With r2SCAN+U, we obtain for PuEuF₆ (R3̄m) an orbital-resolved DOS at E_F for Eu 5d (eV⁻¹ per Eu atom) of 0.007, an orbital-resolved DOS at E_F for Eu 4f (eV⁻¹ per Eu atom) of 3.99, an orbital-resolved DOS at E_F for Pu 6d (eV⁻¹ per Pu atom) of 0.003, an orbital-resolved DOS at E_F for Pu 5f (eV⁻¹ per Pu atom) of 3.83 and an orbital-resolved DOS at E_F for F 2p (eV⁻¹ per F atom) of 0.040. With HSE, we obtain for Zr₂RbN₃ (P3̄m1) a computed minimum direct band gap of 3.16 eV, a calculated density of 5.83 g/cc and a formation energy with respect to competing phases of -39 meV atom⁻¹. With HISS, we obtain for Se substituting for S (next to 1 Mo and 2 W) in a sheet of WMoS2Te2 (1 in 12) a computed maximum bandgap in the neighbourhood of the Fermi energy of 1.640 eV and a computed occupied-unoccupied gap of 1.640 eV. With r2SCAN+U, we obtain for CrAuO₄ (P2₁/m) a ⟨μ_spin(Au)⟩ including induced moments of 0.20 μB.